orthorhombic VPd in Pmma, no. 51 by LDA → volume of the conventional unit cell (4 atoms) 53.20 Å³, volume per atom 13.30 Å³
Sc2YInO6 in R3 by PET-OMAD-S (machine-learned potential) → volume of the conventional unit cell (hexagonal axes) 372.9 Å³, number of formula units Z 3, volume per atom 12.43 Å³
Sn4Ge2Se3Te3 in P2/m by PET-OMat-S (machine-learned potential) → volume of the conventional unit cell 340.2 Å³, number of atoms in the cell 12
Pd3Ni in P63/mmc by EAM (force field) → volume of the conventional unit cell 112.7 Å³, number of atoms in the cell 8, volume per atom 14.08 Å³
monoclinic C12H6N4O2S2 in P21/c, no. 14 by r²SCAN+rVV10 → volume of the conventional unit cell (Z = 2) 577.2 Å³, volume per atom 11.10 Å³
tetragonal In4PAsBi2 in P-42m, no. 111 by SG4 → volume of the conventional unit cell 254.7 Å³, number of atoms in the cell 8
tetragonal ZrSn2TiO8 in I-4, no. 82 by rigid-ion Morse (force field) → volume of the conventional unit cell 268.8 Å³, number of atoms in the cell 24
rhombohedral Ga5As4Sb in R3m, no. 160 by SevenNet-0 (machine-learned potential) → volume of the conventional unit cell (hexagonal axes) 747.0 Å³, number of formula units Z 3
MoWSe4 in P-6m2 by GFN1-xTB (tight binding) (remark: doubtful: it relaxed to a cell whose proportions differ from the given one's by over 8%) → volume of the conventional unit cell 116.1 Å³, number of atoms in the cell 6
monoclinic TaNbW2 in P2/m, no. 10 by PBEsol → volume of the conventional unit cell 65.87 Å³, number of atoms in the cell 4
hexagonal Si2O(SO4)3 in P63/m, no. 176 by r2SCAN → volume of the conventional unit cell (36 atoms) 560.5 Å³
YbIn2Sn in P4/mmm by r2SCAN → volume of the conventional unit cell (4 atoms) 99.60 Å³
PtCo4 in I4/m by MACE-MPA-0 (machine-learned potential) → volume of the conventional unit cell (10 atoms) 120.3 Å³
rhombohedral InTe in R3m, no. 160 by LDA → volume of the conventional unit cell (hexagonal axes, 12 atoms) 411.0 Å³, volume per atom 34.25 Å³
CoMn2S3 in Cc by r²SCAN+rVV10 → volume of the conventional unit cell 476.9 Å³, number of atoms in the cell 24
tetragonal Cu2CrGeSe4 in I-42m, no. 121 by r2SCAN → volume of the conventional unit cell (Z = 2) 354.6 Å³